Compound; Symmetry; System; Method; Remark; Result; experiment
KMgAs; P6₃mc; (112̄0) face, 6.7 Å thin film; DFT-PBE; -; surface IP 3.7 eV; -
beta-Si₃N₄; P6₃/m; (0001) face, 5.9 Å thin film; DFT-PBEsol; -; surface IP 6.2 eV; -
Sn₂Ge₃SeTe₄; Cm; (010) face, 6.3 Å thin film; DFT-PBEsol; doubtful: the k-mesh, or the interpolation on it, may be too coarse; surface IP 4.6 eV; -
BN; Fmm2; 2D sheet, 1L; HSE06@PBE; -; surface IP 6.6 eV; -
CsRbFCl; P4mm; (110) face, 9.5 Å thin film; DFT (LDA); -; surface IP 5.8 eV; -
Al₂NP; R3m; (112̄0) face, 8.6 Å thin film; DFT-HSE06; -; surface IP 5.4 eV; -
InCl; Cmcm; (010) surface; r2SCAN+rVV10; -; surface IP 4.3 eV; -
NaNbCl₆; P2₁/c; 2D sheet, 1L; PBE+D3(BJ); -; surface IP 7.7 eV; -
HfSSe; P3m1; 2D sheet, 4-layer slab; PBE+D3(BJ); -; surface IP 5.7 eV; -
CuPt-ordered GaAlAs2; R3m; (11-20) surface, 14.0 Å film; PBE+D3(BJ); -; surface IP 5.1 eV; -
Cs₂Se₃; Cmc2₁; (100) face, 8.1 Å thin film; DFT-PBEsol; -; surface IP 4.3 eV; -
chalcopyrite AgGaS₂; -; (110) face, 12.0 Å thin film; PBE0@PBE; -; surface IP 7.2 eV; -
PbSO₃; P2₁/m; (010) face, 8.0 Å thin film; HSE06@PBE; -; surface IP 6.8 eV; -
Al₂O₃; -; (0001)-oriented film, thickness t ≈ 11 Å; DFT-PBEsol; -; IP 6.6 eV; -
CsCl-type RbI; Pm3̄m; (110) face, 12.3 Å thin film; PBEsol+D3; -; surface IP 4.8 eV; RbI (Fm-3m): surface ionisation energy 7.3 eV (photoemission threshold)
SnCdO₂; -; 2D sheet; DFT-PBE; doubtful; IP 5.1 eV; -